palladous bromide (Pnnm), temperature: 600, carriers: electrons, doping: 21 by r2SCAN => deformation potential constant E1 for electrons 0.6 eV, ε∞ (AMSET input) 8.7